crystal, symmetry, case, theory, RPBE molecular adsorption energy of N2 [eV]
rhombohedral U2SbTe, "R-3m, no. 166", (10-14)-oriented surface, RPBE, -0.36
rhombohedral zirconium monoarsenide, "R3m, no. 160", (01-12)-oriented surface, RPBE, -0.88